Simulation summary

HSE predicts that cubic Laves phase TaCr₂ has a DOS near EF (about ±0.2 eV) of 0.487 states/eV per atom.

HSE12s predicts that Ga4AlN4As (space group R3m) has a DOS near EF (about ±0.2 eV) of 0.092 states/eV per atom.

HSE gives Y3PtPd2Sn3 (space group P-62m) a DOS near EF (about ±0.2 eV) of 0.275 states/eV per atom.

HSE predicts that tetragonal ZrMoN (space group P4/nmm, tetragonal) has a DOS near EF (about ±0.2 eV) of 0.325 states/eV per atom.